compound & symmetry & case & functional & remark & result \\
\hline
Sr$_2$CmNbO$_6$ & #14 & - & r2SCAN meta-GGA & - & main component V$_{zz}$ of the EFG tensor at Sr -5.02 ×10²¹ V/m²; asymmetry parameter of the electric field gradient at Sr 0.12; unsigned quadrupole coupling constant (QCC) of Sr 37.0 MHz; maximum strontium nuclear quadrupole resonance (NQR) frequency 6.16 MHz; main component V$_{zz}$ of the EFG tensor at Nb 1.73 ×10²¹ V/m²; asymmetry parameter of the electric field gradient at Nb 0.74 \\
gallium scandium nitride Ga$_2$Sc$_3$N$_5$ & #160 & using the Ga$_2$Al$_3$N$_5$ cell parameters & HSE06 hybrid DFT & - & calculated bandgap 4.11 eV \\
Ta-V-W-Mo compound TaVWMo$_3$ & #11 & - & r2SCAN meta-GGA & - & atomic volume 15.6 Å³/atom \\
C$_3$FN & #11 & - & HSE06+D3 & - & lowest optical-branch frequency at the BZ center (negative for an imaginary mode) 43.29 cm-1 \\
rock-salt SrSe & - & substitutional As on the Se site ($\mathrm{As_{Se}}$) & r2SCAN+rVV10 with HSE06 band edges & - & emission linewidth at 300 K for electron capture by the 0 charge state 0.36 eV \\
TiSb$_2$(110) on ScPO$_4$(110) & - & - & r2SCAN+rVV10 & - & shortest film–substrate distance 2.15 Å; potential step due to the interface dipole 0.34 eV \\
W4Mo4Cr & Fmmm & - & r2SCAN meta-GGA & - & real relative permittivity (n² − k²) at 633 nm 3.4; imaginary part of the dielectric constant at a wavelength of 633 nm 28 \\
monolayer InSe in contact with HfSiS & - & - & r2SCAN+rVV10 & - & unrelaxed W$_{sep}$ 0.288 J/m2; equilibrium interlayer distance d$_{eq}$ 3.124 Å; contact work function 4.750 eV; vacuum level shift on adding the 2D layer -0.028 eV \\
AgCuF6 & P312 & - & r2SCAN and HSE06 & - & highest longitudinal piezoelectric constant e 0.05 C/m²; maximum longitudinal piezoelectric strain constant 0.9 pC/N; highest piezoelectric d constant for shear deformation 1.9 pC/N; magnitude of the piezoelectric charge constant under hydrostatic pressure 0.0 pC/N; highest longitudinal piezoelectric coefficient g 15.4 mV m/N; maximum piezoelectric coupling k² for the thickness mode 0.0 % \\
La6NiRhIn2 & P-1 & - & r2SCAN meta-GGA & metallic, and in good metals electrons carry most of the heat & Pugh ratio (K/G) 4.36; speed of longitudinal sound waves 3.05 km s⁻¹; shear-wave speed c$_s$ 1.28 km s⁻¹; average sound velocity 1.45 km s⁻¹; Debye characteristic temperature 135 K; κ$_{min}$ 0.31 W/(m K) \\
rubidium lead antimonide RbPbSb & #62 & - & r2SCAN+rVV10 & - & E_above_hull 0.0 meV atom⁻¹; crystal binding energy relative to isolated atoms 2.66 eV/atom; density ρ 5.97 g/cc; SOC-corrected formation energy -0.408 eV/atom \\
PbPo & #225 & (100)-oriented surface & HSE06, as a correction to r2SCAN+rVV10 & - & surface ionisation potential at the HSE06 level 4.58 eV; electron affinity χ of the lowest-energy surface calculated with HSE06 4.07 eV \\
rubidium nickel iridium chloride RbNiIrCl$_6$ & #149 & - & r2SCAN+U+rVV10 & - & μ$_{0M}$ 0.097 T \\
scandium nickel phosphide Sc$_3$Ni$_4$P$_4$ & #71 & - & r2SCAN meta-GGA & - & PDOS(E$_F$) of scandium 3d orbitals per eV per atom of Sc 0.30; PDOS(E$_F$) of nickel 3d orbitals per eV per atom of Ni 0.37; PDOS(E$_F$) of phosphorus 3p orbitals per eV per atom of P 0.16 \\
MgPb$_2$Sn$_3$Te$_5$Se & #8 & - & HSE06 hybrid DFT & - & calculated bandgap 0.99 eV \\
Ti$_4$C$_3$N & #166 & - & r2SCAN+DMFT at 600 K with a fixed double counting, paramagnetic & - & DMFT-calculated electronic gap of the paramagnet 0.0 eV; m*/m$_{DFT}$ from DMFT 1.08; DMFT electronic specific heat coefficient per formula unit 3.6 mJ/(mol K²); largest instantaneous local magnetic moment along one axis from DMFT 1.48 μ_B; largest long-lived local moment along one axis in paramagnetic DMFT 0.00 μ_B \\
C$_{11}$H$_{16}$N$_2$O$_4$S & #4 & - & r2SCAN with spin–orbit coupling & - & spin-orbit-induced spin splitting in the valence band 0.00 meV; energy separation of the spin-split conduction bands 0.00 meV \\
copper beryllium aluminum telluride CuBe$_2$AlTe$_4$ & #31 & H at an interstitial site ($\mathrm{H_{i}}$) & the study of a defect (r2SCAN, against HSE06's band edges) & - & mid-gap defect formation energy in the most favourable chemical-potential limit 1.40 eV \\
C$_8$H$_4$O$_4$Sn & #5 & - & r2SCAN+rVV10 & - & Pugh ratio (K/G) 2.05; speed of longitudinal sound waves 3.38 km s⁻¹; shear-wave speed c$_s$ 1.84 km s⁻¹; average sound velocity 2.05 km s⁻¹; Debye characteristic temperature 274 K; κ$_{min}$ 0.79 W/(m K) \\
Mn-Co-Zn compound Mn$_3$Co$_4$Zn & #166 & - & DFT-LDA & - & density of states within about 0.2 eV of the Fermi energy 1.043 states/eV per atom; spin polarization near E$_F$ 53.98 %; largest on-site spin moment 2.672 μ_B \\
rubidium nickel fluoride Rb$_2$NiF$_6$ & #225 & - & MVS & - & calculated bandgap 2.10 eV \\
scandium gallium sulfide ScGaS$_3$ & #62 & - & r2SCAN meta-GGA & - & Sc 3d PDOS per atom integrated over occupied states 1.6; Ga 4s PDOS per atom integrated over occupied states 0.9; barycentre of the filled part of the Ga 4s band referenced to the valence band edge E$_v$ -7.45 eV; Ga 4p PDOS per atom integrated over occupied states 1.7; S 3p PDOS per atom integrated over occupied states 4.7; barycentre of the filled part of the S 3p band referenced to the valence band edge E$_v$ -1.99 eV \\
La-Fe-Zn compound La$_6$Fe$_2$Zn & #71 & - & r2SCAN meta-GGA & - & La 5d PDOS per atom integrated over occupied states 2.4; barycentre of the filled part of the La 5d band referenced to the Fermi energy -1.27 eV; La 4f PDOS per atom integrated over occupied states 0.1; barycentre of the filled part of the La 4f band referenced to the Fermi energy -0.90 eV; Fe 3d PDOS per atom integrated over occupied states 6.7; barycentre of the filled part of the Fe 3d band referenced to the Fermi energy -2.34 eV \\
calcium germanide Ca$_7$Ge$_6$ & #62 & - & r2SCAN meta-GGA & - & elastic constant C$_{11}$ 77.8 GPa; elastic constant C$_{12}$ 24.9 GPa; elastic constant C$_{13}$ 30.3 GPa; elastic constant C$_{22}$ 83.5 GPa; elastic constant C$_{23}$ 30.1 GPa; elastic constant C$_{33}$ 79.9 GPa \\